Computed values

r2SCAN+rVV10 gives RbLiAg2Cl4 [I222] a cell volume of 389.6 Å³ and a number of formula units Z of 2. r2SCAN gives cubic SrTl3 [Pm-3m, #221] a cell volume (4 atoms) of 120.8 Å³.